{"formula": "SrCrF6", "sg": "R-3", "xc": "r²SCAN", "magnetic moment [μB per formula unit]": 2.0}
{"formula": "Eu₃MgTa₂O₉", "sg": "P3̄m1", "xc": "r²SCAN", "net magnetic moment [μB per formula unit]": 21.0}
{"formula": "RhPd₄Pt₄", "sg": "I4/mmm", "xc": "r²SCAN", "net magnetic moment per f.u. [μ_B]": 4.67}
{"formula": "LiAl2PN4", "sg": "I-42m", "xc": "r²SCAN", "net magnetic moment [μB/formula unit]": 0.00}
{"formula": "BiThPaO6", "sg": "Imm2", "xc": "r²SCAN", "total magnetic moment [μB per formula unit]": 0.00}
{"formula": "Pr₂ZnO₄", "sg": "I4/mmm", "xc": "PBEsol", "remark": "another spin order may be lower", "net moment [μB/formula unit]": 3.96}
{"formula": "Li₅RhN₄", "sg": "P4/m", "xc": "r²SCAN", "total magnetic moment [μB/formula unit]": 0.00}
{"formula": "BaCu₃O₄", "sg": "Cmmm", "xc": "optB86b-vdW", "remark": "other calculations of this phase find no net moment", "total magnetic moment [μB/formula unit]": 0.53}
{"formula": "La₂NiAu", "sg": "Pmma", "xc": "r²SCAN", "total spin moment [μB per formula unit]": 0.00}
{"formula": "CaMnSn", "sg": "P4/nmm", "xc": "PBEsol+SOC", "net magnetic moment [μB/formula unit]": 0.00}
{"formula": "YNpBr6", "sg": "C2", "xc": "r2SCAN+rVV10", "total spin moment per formula unit [μB]": 4.0}
{"formula": "Sc₃VO", "sg": "P4/mmm", "xc": "r²SCAN", "magnetic moment [μB/formula unit]": 0.00}
{"formula": "SrTi2HfO6", "sg": "R32", "xc": "PBE", "remark": "another spin order may be lower", "magnetic moment [μB per formula unit]": 1.62}
{"formula": "CsNdHf₂O₆", "sg": "P4/mmm", "xc": "r²SCAN", "remark": "4f moments left out", "total magnetic moment per formula unit [μB]": 0.00}
{"formula": "InVI₃", "sg": "R3̄", "xc": "r2SCAN+rVV10", "remark": "the magnetic order is undecided", "magnetic moment [μB/formula unit]": 3.0}
{"formula": "CaNi2As2", "sg": "I4/mmm", "xc": "PBE", "magnetic moment [μB/formula unit]": 0.00}
{"formula": "CrBr₂ (chromium(II) bromide)", "sg": "Cmc2₁", "xc": "rVV10", "remark": "not the ground state", "net moment [μB/formula unit]": 4.00}
{"formula": "CuMgF₄", "sg": "P2₁/c", "xc": "r²SCAN", "remark": "the magnetic order is undecided", "magnetic moment [μB/formula unit]": 1.00}
{"formula": "LiHgZn", "sg": "Pnma", "xc": "r²SCAN", "magnetic moment [μB/formula unit]": 0.00}
{"formula": "K₂Be₃Te₄", "sg": "C222", "xc": "r2SCAN+rVV10", "total magnetization [μB per formula unit]": 0.00}
{"formula": "Mg3Pd3SnSb2", "sg": "P3m1", "xc": "PBEsol", "total magnetization [μB per formula unit]": 0.00}
{"formula": "CaZrPd₂", "sg": "Fm3̄m", "xc": "r²SCAN", "net magnetic moment per f.u. [μ_B]": 0.00}
{"formula": "MoRe₇Fe₄", "sg": "R3m", "xc": "r²SCAN", "magnetic moment [μB/formula unit]": 0.00}
{"formula": "TcOF₃", "sg": "P2₁2₁2₁", "xc": "r²SCAN", "net magnetic moment [μB per formula unit]": 0.00}
{"formula": "SrHgSn", "sg": "P6₃mc", "xc": "r2SCAN+rVV10", "total magnetic moment [μB/formula unit]": 0.00}
{"formula": "CaLu₂BiPo₂", "sg": "P3̄m1", "xc": "r2SCAN+rVV10", "total magnetic moment per formula unit [μB]": 0.00}
{"formula": "Ca₃Rh₇B₂", "sg": "R3̄m", "xc": "r²SCAN", "total magnetic moment [μB/formula unit]": 0.00}
{"formula": "InNb₂CS₂", "sg": "R3̄m", "xc": "r²SCAN", "total spin moment [μB/formula unit]": 0.00}
{"formula": "Co₂Pt₃NiCuAu", "sg": "P1̄", "xc": "PBEsol", "remark": "another spin order may be lower", "magnetic moment [μB per formula unit]": 4.94}
{"formula": "MnAu₃In", "sg": "P2₁/m", "xc": "r2SCAN+rVV10", "remark": "other calculations of this phase find no net moment", "net magnetic moment per f.u. [μ_B]": 4.37}
{"formula": "Li6In3Sn", "sg": "P21/m", "xc": "r²SCAN", "net magnetic moment per f.u. [μ_B]": 0.00}
{"formula": "ZnFeCrO₄ spinel", "sg": "Imma", "xc": "r²SCAN", "remark": "the magnetic order is undecided", "magnetic moment [μB/formula unit]": 2.00}